Computed values

compound	symmetry	method	net moment per formula unit [μB]
Sr2CoH5	I4mm	r2SCAN meta-GGA	0.00